| formula | space group | system | method | remark | result |
|---|---|---|---|---|---|
| La2Sn5 | P2/m | barium on the lanthanum site (Ba_{La}) (12-fold site), substitution level 1/8 | DFT (PBEsol) | doubtful | substitution energy 0.92 eV |
| C17H17N3O | P2_1 | - | r2SCAN+rVV10 | - | hole mass (along b) 3.3 m_e; hole mass (normal to the bc plane) 23 m_e; hole mass (along c) 46 m_e |
| Mg2HgHf3Ti3Ag3 | Cmm2 | - | r2SCAN meta-GGA | - | longitudinal speed of sound in a polycrystal 4.178 km/s; transverse speed of sound in a polycrystal 2.279 km/s; elastic Debye temperature 282.8 K |
| Zn2Pb3S3Se2 | R-3m | - | DFT (PBEsol) | - | energy of formation -0.48 eV/atom |
| V3Co2Ga2 | R-3m | - | r2SCAN meta-GGA | - | largest spin moment within a sphere 1.00 μB |
| Co2TiO4 | Imma | Zr substituting for Ti, 1 in 4 | BLYP | not the ground state | net spin moment of the cell 24 μB; largest spin moment on one atom 2.546 μB |
| Ag2InBS4 | I-4 | silicon on the boron site (Si_{B}), at the chemical potential limit most favorable to the defect | r2SCAN with HSE06 band edges | further charges may be stable | formation energy with Fermi level at valence band top (charge +1) -0.61 eV |
| fcc Ag(110) on a cubic CoAl(110) substrate | - | - | r2SCAN+rVV10 | - | work of separation 2.75 J/m²; shortest distance across 2.64 Å; contact potential -0.684 eV |
| HfPt3Zn2 | P-3m1 | - | r2SCAN meta-GGA | - | interband ε2 (0.5 eV) 124; interband ε2 (0.75 eV) 56; interband ε2 (1 eV) 35; interband ε2 (1.25 eV) 21; interband ε2 (1.5 eV) 14; interband ε2 (2 eV) 10 |
| Ba3Cu4As4 | C2/m | - | r2SCAN meta-GGA | - | plasma frequency 1.88 eV; rms Fermi velocity 4.58 ×10⁵ m/s; resistivity times mean free path 67.8 ×10⁻¹⁶ Ω m²; lowest plasma frequency 0.67 eV; highest plasma frequency 2.88 eV; resistivity times mean free path along best axis 31.6 ×10⁻¹⁶ Ω m² |
| Hf3AlN | Cmcm | neutral Hf vacancy, site 8f at 0 0.37 0.04, Hf-rich | r2SCAN meta-GGA | - | unrelaxed formation energy 3.96 eV |
| beta-Ca3Al2N4 | - | nitrogen-on-aluminum antisite defect (N_{Al}) | r2SCAN with HSE06 band edges | - | transition level above valence band (+2/0) 1.28 eV; transition level below conduction band (+2/0) 2.47 eV; transition level above valence band (0/-1) 1.87 eV; transition level below conduction band (0/-1) 1.88 eV; transition level above valence band (-1/-2) 1.95 eV; transition level below conduction band (-1/-2) 1.79 eV |